Compound	Symmetry	System	Functional	Remark	Result
As2PtSi3	No. 1	H_i center	HSE06	-	transition level above valence band (+1/0) 0.76 eV; transition level below conduction band (+1/0) 0.00 eV
CsHoK2O8P2	No. 164	F_O center, site 2d at 1/3 2/3 0.92	HSE06	4f levels left out	transition level above valence band (+1/-1) 4.44 eV; transition level below conduction band (+1/-1) 2.36 eV
C7H10Al3FNO12P3	No. 2	V_H center, site 2i at 0.07 0.42 0.41	r2SCAN+rVV10 with HSE06 band edges	-	transition level above valence band (0/-1) 4.28 eV; transition level below conduction band (0/-1) 0.90 eV
Mg3Te2Se	Cc	Te vacancy, site 4a at 0.39 0.25 0.64	HSE06	-	transition level above valence band (+2/0) 1.74 eV; transition level below conduction band (+2/0) 1.47 eV; transition level above valence band (0/-1) 2.97 eV; transition level below conduction band (0/-1) 0.23 eV
wurtzite GaN	P63mc	O on N's site next to S on N's site	r2SCAN	-	transition level above valence band (+2/0) 2.52 eV
BaBiO6Sb	No. 163	N_O center	DD-RSH-CAM	further charges may be stable	transition level above valence band (+3/+2) 1.17 eV; transition level below conduction band (+3/+2) 3.77 eV; transition level above valence band (+2/+1) 2.29 eV; transition level below conduction band (+2/+1) 2.65 eV
O3W	No. 60	V_O center, site 8d at 0.22 0.49 0.01	DD-RSH-CAM	further charges may be stable	transition level above valence band (+2/+1) 3.74 eV; transition level below conduction band (+2/+1) 0.02 eV; transition level above valence band (+1/0) 3.75 eV; transition level below conduction band (+1/0) 0.00 eV
Cu2MgO4	No. 88	O_i center	r2SCAN with HSE06 band edges	-	transition level above valence band (+2/+1) 0.68 eV; transition level below conduction band (+2/+1) 1.44 eV; transition level above valence band (+1/0) 1.01 eV; transition level below conduction band (+1/0) 1.11 eV
Na14Mg2Te9	P-3	interstitial Te	r2SCAN+rVV10 with HSE06 band edges	further charges may be stable	transition level above valence band (+2/0) 0.59 eV; transition level below conduction band (+2/0) 2.44 eV; transition level above valence band (0/-1) 2.08 eV; transition level below conduction band (0/-1) 0.95 eV; transition level above valence band (-1/-2) 2.43 eV; transition level below conduction band (-1/-2) 0.60 eV
BaS3	No. 113	N_S center, site 4e at 0.18 0.68 0.48	r2SCAN+rVV10 with HSE06 band edges	-	transition level above valence band (+1/0) 0.49 eV; transition level below conduction band (+1/0) 1.98 eV; transition level above valence band (0/-1) 1.74 eV; transition level below conduction band (0/-1) 0.74 eV
Al4CaO7	No. 15	N_O center, site 8f at 0.19 0.44 0.08	HSE06	-	transition level above valence band (0/-1) 2.37 eV; transition level below conduction band (0/-1) 3.46 eV
two-layer pseudowollastonite (CaO3Si)	No. 15	Li_Ca center, site 8f at 0.09 0.24 0.5	HSE06	further charges may be stable	transition level above valence band (0/-1) 0.85 eV; transition level below conduction band (0/-1) 5.69 eV
β-Ga2O3	-	P_i center	r2SCAN with HSE06 band edges	-	transition level above valence band (+5/+3) 2.63 eV; transition level below conduction band (+5/+3) 1.54 eV; transition level above valence band (+3/+1) 3.13 eV; transition level below conduction band (+3/+1) 1.05 eV; transition level above valence band (+1/-1) 3.27 eV; transition level below conduction band (+1/-1) 0.91 eV
ZnInGaO4	R3m	Hf on Ga's site	HSE06	further charges may be stable	transition level above valence band (+1/0) 3.00 eV; transition level below conduction band (+1/0) 0.03 eV
CaO5Se2	No. 61	O_i center	DD-RSH-CAM	-	transition level above valence band (-1/-2) 3.27 eV; transition level below conduction band (-1/-2) 3.32 eV
α-quartz O2Si	No. 154	C_Si–Ga_Si	PBE0	-	transition level above valence band (0/-1) 2.51 eV